Crystal & Symmetry & Method & Result \\
\hline
Cu2HgO4 & I41/amd & DFT (r2SCAN) & hole mass (in the ab plane) 2.4 m_e; hole mass (along c) 1.9 m_e \\
Mg3SiS2F6 & P-3m1 & HSE06+D3 & volume 13.2 Å³/atom \\
cubic CaMgNiH$_{4}$ & #198 & DFT (r2SCAN) & highest polar longitudinal frequency 1653 cm-1 \\
epsilon-tricopper antimonide & - & DFT (r2SCAN) & states at Fermi level with spin-orbit coupling 0.26 per eV per atom \\